Sc6Pd5In (space group Immm, no. 71)
functional: r2SCAN meta-GGA
states at the Fermi level per eV per atom of its element (Sc 3d): 0.71
states at the Fermi level per eV per atom of its element (Pd 4d): 0.20
states at the Fermi level per eV per atom of its element (In 5s): 0.047
states at the Fermi level per eV per atom of its element (In 5p): 0.47

Y2NiRh4P3 (space group P-4m2, no. 115)
functional: r2SCAN meta-GGA
states at the Fermi level per eV per atom of its element (Y 4d): 0.41
states at the Fermi level per eV per atom of its element (Ni 3d): 1.38
states at the Fermi level per eV per atom of its element (Rh 4d): 0.53
states at the Fermi level per eV per atom of its element (P 3p): 0.22

AgNb2S4 (space group P3m1, no. 156)
functional: r2SCAN+rVV10
states at the Fermi level per eV per atom of its element (Ag 4d): 0.022
states at the Fermi level per eV per atom of its element (Nb 4d): 1.03
states at the Fermi level per eV per atom of its element (S 3p): 0.13

Sc5ZrZn3 (space group P63/mcm)
functional: r2SCAN meta-GGA
states at the Fermi level per eV per atom of its element (Sc 3d): 0.64
states at the Fermi level per eV per atom of its element (Zr 4d): 1.12
states at the Fermi level per eV per atom of its element (Zn 3d): 0.012

La2MnNi3As4 (space group P-4m2, no. 115)
functional: r2SCAN meta-GGA
states at the Fermi level per eV per atom of its element (La 5d): 0.23
states at the Fermi level per eV per atom of its element (La 4f): 0.075
states at the Fermi level per eV per atom of its element (Mn 3d): 0.41
states at the Fermi level per eV per atom of its element (Ni 3d): 0.52
states at the Fermi level per eV per atom of its element (As 4s): 0.033
states at the Fermi level per eV per atom of its element (As 4p): 0.23

La2NiPd (space group Amm2)
functional: r2SCAN meta-GGA
states at the Fermi level per eV per atom of its element (La 5d): 0.89
states at the Fermi level per eV per atom of its element (La 4f): 0.085
states at the Fermi level per eV per atom of its element (Ni 3d): 0.28
states at the Fermi level per eV per atom of its element (Pd 4d): 0.10

Y2W2Ge2C (space group C2/m, no. 12)
functional: r2SCAN meta-GGA
states at the Fermi level per eV per atom of its element (Y 4d): 0.25
states at the Fermi level per eV per atom of its element (W 5d): 0.47
states at the Fermi level per eV per atom of its element (Ge 4s): 0.010
states at the Fermi level per eV per atom of its element (Ge 4p): 0.076
states at the Fermi level per eV per atom of its element (C 2p): 0.059

CePdSn (space group Pnma, no. 62)
functional: r2SCAN meta-GGA
states at the Fermi level per eV per atom of its element (Ce 5d): 0.68
states at the Fermi level per eV per atom of its element (Ce 4f): 0.72
states at the Fermi level per eV per atom of its element (Pd 4d): 0.26
states at the Fermi level per eV per atom of its element (Sn 5s): 0.028
states at the Fermi level per eV per atom of its element (Sn 5p): 0.69

Y8MgS4 (space group I4/m, no. 87)
functional: r2SCAN+rVV10
states at the Fermi level per eV per atom of its element (Y 4d): 0.81
states at the Fermi level per eV per atom of its element (S 3p): 0.062

Y3As2Se (space group P-3m1, no. 164)
functional: r2SCAN meta-GGA
states at the Fermi level per eV per atom of its element (Y 4d): 0.39
states at the Fermi level per eV per atom of its element (As 4s): 0.002
states at the Fermi level per eV per atom of its element (As 4p): 0.060
states at the Fermi level per eV per atom of its element (Se 4p): 0.049

Au3InAl (space group P21/m, no. 11)
functional: r2SCAN meta-GGA
states at the Fermi level per eV per atom of its element (Au 5d): 0.071
states at the Fermi level per eV per atom of its element (In 5s): 0.14
states at the Fermi level per eV per atom of its element (In 5p): 0.28
states at the Fermi level per eV per atom of its element (Al 3p): 0.24

HfTiGa2 (space group I41md, no. 109)
functional: r2SCAN meta-GGA
states at the Fermi level per eV per atom of its element (Hf 5d): 0.45
states at the Fermi level per eV per atom of its element (Ti 3d): 0.76
states at the Fermi level per eV per atom of its element (Ga 4s): 0.002
states at the Fermi level per eV per atom of its element (Ga 4p): 0.082

YMgZnAl (space group F-43m, no. 216)
functional: r2SCAN meta-GGA
states at the Fermi level per eV per atom of its element (Y 4d): 0.43
states at the Fermi level per eV per atom of its element (Zn 3d): 0.005
states at the Fermi level per eV per atom of its element (Al 3p): 0.18

Ti3Pd3GeSi2 (space group P-62m, no. 189)
functional: r2SCAN meta-GGA
states at the Fermi level per eV per atom of its element (Ti 3d): 1.07
states at the Fermi level per eV per atom of its element (Pd 4d): 0.25
states at the Fermi level per eV per atom of its element (Ge 4s): 0.007
states at the Fermi level per eV per atom of its element (Ge 4p): 0.40
states at the Fermi level per eV per atom of its element (Si 3p): 0.12

Sr3Au2Al7 (space group R-3m, no. 166)
functional: r2SCAN meta-GGA
states at the Fermi level per eV per atom of its element (Sr 4d): 0.48
states at the Fermi level per eV per atom of its element (Au 5d): 0.084
states at the Fermi level per eV per atom of its element (Al 3p): 0.37

Ag2TaBr8 (space group P2/m, no. 10)
functional: r2SCAN+rVV10
states at the Fermi level per eV per atom of its element (Ag 4d): 0.22
states at the Fermi level per eV per atom of its element (Ta 5d): 0.028
states at the Fermi level per eV per atom of its element (Br 4p): 0.13

CaPtInSn (space group Amm2)
functional: r2SCAN meta-GGA
states at the Fermi level per eV per atom of its element (Ca 3d): 0.27
states at the Fermi level per eV per atom of its element (Pt 5d): 0.14
states at the Fermi level per eV per atom of its element (In 5s): 0.050
states at the Fermi level per eV per atom of its element (In 5p): 0.29
states at the Fermi level per eV per atom of its element (Sn 5s): 0.043
states at the Fermi level per eV per atom of its element (Sn 5p): 0.27

MnPd4Au (space group C2/m, no. 12)
functional: r2SCAN meta-GGA
states at the Fermi level per eV per atom of its element (Mn 3d): 0.083
states at the Fermi level per eV per atom of its element (Pd 4d): 0.45
states at the Fermi level per eV per atom of its element (Au 5d): 0.13

Pd2InGa (space group P4/mmm)
functional: r2SCAN meta-GGA
states at the Fermi level per eV per atom of its element (Pd 4d): 0.23
states at the Fermi level per eV per atom of its element (In 5s): 0.15
states at the Fermi level per eV per atom of its element (In 5p): 0.30
states at the Fermi level per eV per atom of its element (Ga 4s): 0.14
states at the Fermi level per eV per atom of its element (Ga 4p): 0.27

BaCaBi (space group P4/nmm)
functional: r2SCAN+rVV10
states at the Fermi level per eV per atom of its element (Ba 5d): 0.65
states at the Fermi level per eV per atom of its element (Ca 3d): 0.12
states at the Fermi level per eV per atom of its element (Bi 6s): 0.010
states at the Fermi level per eV per atom of its element (Bi 6p): 0.087

GdCuAl (space group P-62m, no. 189)
functional: r2SCAN meta-GGA
states at the Fermi level per eV per atom of its element (Gd 5d): 0.81
states at the Fermi level per eV per atom of its element (Gd 4f): 0.036
states at the Fermi level per eV per atom of its element (Cu 3d): 0.10
states at the Fermi level per eV per atom of its element (Al 3p): 0.37

BaBi2O5 (space group Cmcm, no. 63)
functional: r2SCAN meta-GGA
states at the Fermi level per eV per atom of its element (Ba 5d): 0.007
states at the Fermi level per eV per atom of its element (Bi 6s): 0.054
states at the Fermi level per eV per atom of its element (Bi 6p): 0.011
states at the Fermi level per eV per atom of its element (O 2p): 0.057

Pd6Bi2P (space group Fm-3m, no. 225)
functional: r2SCAN meta-GGA
states at the Fermi level per eV per atom of its element (Pd 4d): 0.17
states at the Fermi level per eV per atom of its element (Bi 6s): 0.026
states at the Fermi level per eV per atom of its element (Bi 6p): 0.39
states at the Fermi level per eV per atom of its element (P 3p): 0.21

ScAl2Ge (space group I4/mmm, no. 139)
functional: r2SCAN meta-GGA
states at the Fermi level per eV per atom of its element (Sc 3d): 0.45
states at the Fermi level per eV per atom of its element (Al 3p): 0.17
states at the Fermi level per eV per atom of its element (Ge 4s): 0.019
states at the Fermi level per eV per atom of its element (Ge 4p): 0.15

La2Au17 (space group R-3m, no. 166)
functional: r2SCAN meta-GGA
states at the Fermi level per eV per atom of its element (La 5d): 0.74
states at the Fermi level per eV per atom of its element (La 4f): 0.13
states at the Fermi level per eV per atom of its element (Au 5d): 0.10

Pd3VTe4 (space group R3m, no. 160)
functional: r2SCAN+rVV10
states at the Fermi level per eV per atom of its element (Pd 4d): 0.33
states at the Fermi level per eV per atom of its element (V 3d): 0.69
states at the Fermi level per eV per atom of its element (Te 5s): 0.007
states at the Fermi level per eV per atom of its element (Te 5p): 0.39

BiRh2Te2 (space group P63/mmc, no. 194)
functional: r2SCAN+rVV10
states at the Fermi level per eV per atom of its element (Bi 6s): 0.013
states at the Fermi level per eV per atom of its element (Bi 6p): 0.28
states at the Fermi level per eV per atom of its element (Rh 4d): 0.40
states at the Fermi level per eV per atom of its element (Te 5s): 0.022
states at the Fermi level per eV per atom of its element (Te 5p): 0.39

La6AgIn3 (space group P21/m)
functional: r2SCAN meta-GGA
states at the Fermi level per eV per atom of its element (La 5d): 1.01
states at the Fermi level per eV per atom of its element (La 4f): 0.10
states at the Fermi level per eV per atom of its element (Ag 4d): 0.091
states at the Fermi level per eV per atom of its element (In 5s): 0.027
states at the Fermi level per eV per atom of its element (In 5p): 0.37

Mg2Rh5GaB2 (space group P4/mbm, no. 127)
functional: r2SCAN meta-GGA
states at the Fermi level per eV per atom of its element (Rh 4d): 0.30
states at the Fermi level per eV per atom of its element (Ga 4s): 0.014
states at the Fermi level per eV per atom of its element (Ga 4p): 0.21
states at the Fermi level per eV per atom of its element (B 2p): 0.15

CoPd2Pt8 (space group C2/m)
functional: r2SCAN meta-GGA
states at the Fermi level per eV per atom of its element (Co 3d): 0.88
states at the Fermi level per eV per atom of its element (Pd 4d): 1.10
states at the Fermi level per eV per atom of its element (Pt 5d): 1.21

Ti6CuAl (space group P-6m2, no. 187)
functional: r2SCAN meta-GGA
states at the Fermi level per eV per atom of its element (Ti 3d): 0.84
states at the Fermi level per eV per atom of its element (Cu 3d): 0.18
states at the Fermi level per eV per atom of its element (Al 3p): 0.16

Cs3NaPu2I9 (space group C2/m, no. 12)
functional: r2SCAN+U
states at the Fermi level per eV per atom of its element (Pu 6d): 0.028
states at the Fermi level per eV per atom of its element (Pu 5f): 3.94
states at the Fermi level per eV per atom of its element (I 5p): 0.039